Calculated properties

With r²SCAN, we obtain for Zr2O3 (dizirconium trioxide) (P4_2/nmc) a unit cell volume (10 atoms) of 112.7 Å³.
Calculations on beta-MoNi4 with PBEsol yield a conventional cell volume (10 atoms) of 112.2 Å³.
Calculations on Cd3SSeTe (Cm) with PBEsol yield a cell volume V (Z = 2) of 346.1 Å³ and a volume per atom of 28.84 Å³.
Calculations on Sr3Os2MnO9 (Cmcm) with PBE+U yield a volume of the conventional unit cell (Z = 4) of 806.4 Å³.
With HSE06+D3, we obtain for Hf2TeSeH2Br2 (Pm) a conventional cell volume (Z = 1) of 159.1 Å³.
With r2SCAN+U, we obtain for K4LiNp3O12 (I4/mmm) a unit cell volume (Z = 2) of 615.2 Å³.
With r²SCAN, we obtain for Ag2ZnP2O7 (P42/mnm) a unit cell volume (48 atoms) of 628.3 Å³ and a volume per atom of 13.09 Å³.
Calculations on Ag3VO4 (silver orthovanadate) (P-42_1c) with r²SCAN yield a unit cell volume of 226.9 Å³ and a number of formula units Z of 2.
With PET-OMat-S (machine-learned potential), we obtain for Ti2InB6 (R-3m) a cell volume (hexagonal axes, 27 atoms) of 254.5 Å³.
With rVV10, we obtain for BiSbP2S2 (P1) a conventional cell volume of 164.6 Å³ and a number of atoms in the cell of 6.
With PBEsol, we obtain for BaAl2TiO6 (R-3) a cell volume V (hexagonal axes) of 400.0 Å³ and a number of atoms in the cell of 30.
Calculations on NiPdPt2O6 (Cmmm) with r2SCAN+U yield a unit cell volume (20 atoms) of 221.8 Å³ and a volume per atom of 11.09 Å³.
With PBEsol, we obtain for antiperovskite Sr3SnO a conventional cell volume (5 atoms) of 132.6 Å³ and a volume per atom of 26.52 Å³.
With r²SCAN, we obtain for Pt2NiCu3 (C2/m) a volume of the unit cell (Z = 2) of 152.6 Å³.
Calculations on AsS (arsenic(II) sulfide) (C2/c) with rev-vdW-DF2 (remark: doubtful: it relaxed to a cell whose proportions differ from the given one's by over 8%) yield a cell volume of 783.1 Å³ and a number of atoms in the cell of 32.
With r²SCAN, we obtain for Nb6NiRu5 (C2/m) a cell volume (24 atoms) of 372.0 Å³.
With HSE06, we obtain for ZrTiVO (Immm) a cell volume V of 220.4 Å³ and a number of atoms in the cell of 16.
Calculations on SrCaMgSi7 (P-4m2) with PBEsol yield a unit cell volume (Z = 2) of 391.4 Å³.
With r2SCAN+U, we obtain for Sr7CaMn2Fe6O24 (Amm2) a cell volume (80 atoms) of 900.8 Å³.
With LDA, we obtain for Ta2NbAsP2 (Amm2) a cell volume of 190.6 Å³ and a number of formula units Z of 2.
Calculations on Zn3AsIBr2 (Pm) with r2SCAN+rVV10 yield a volume of the conventional unit cell (7 atoms) of 198.2 Å³.
Calculations on InHf2ZrS6 (R-3) with r2SCAN+rVV10 yield a unit cell volume (hexagonal axes, 30 atoms) of 777.6 Å³.
Calculations on rhombohedral gadolinium oxide fluoride with PBE yield a cell volume (hexagonal axes) of 254.9 Å³ and a number of atoms in the cell of 18.
With r2SCAN+U, we obtain for Sr3FeTiO7 (I4mm) a unit-cell volume (Z = 2) of 305.0 Å³.